Computed values

When RbNa(NH2)2 (Pnma) is calculated with r²SCAN+rVV10, the effective hole mass parallel to b is 0.86 m₀, the c-axis hole effective mass is 9.9 m₀ and the hole effective mass along [100] is 17 m₀.

When Ba2IrN (I-42d) is calculated with r²SCAN+rVV10, the spectral position of the reflectivity minimum is 550 nm and the reflectivity at the bottom of the spectral dip is 35 %.

When CaNi12P6 (R-3m) is calculated with r²SCAN, the V/N is 12.6 Å³/atom.

We ran r²SCAN+rVV10 shifted to the HSE06 gap on BaSnS2 (Pm) and found that its calculated blueshift of the absorption onset from the bandgap is 0.04 eV, its threshold energy for direct absorption of 10 per micrometer is 2.21 eV, its direct contribution to the absorption coefficient at 589 nm is 8.0 per μm and its theoretical maximum power conversion efficiency of a 0.5 μm thick solar cell from direct absorption is 31.3 %.

We ran HSE12 on CaIr2Sn7 (I4/mmm) and found that its density of states within about 0.2 eV of the Fermi energy is 0.292 states/eV per atom.

When chalcopyrite CuInS2 is calculated with r²SCAN, the lowest optical phonon frequency at Γ (imaginary shown as negative) is 71.94 cm-1.

When rutile GeO2 (P42/mnm) is calculated with r²SCAN with HSE06 band edges, the p-type Fermi-level pinning energy relative to the valence band maximum is 0.51 eV.

We ran PBEsol on Y2PdCuAl4 (Amm2) and found that its incompressibility is 98 GPa.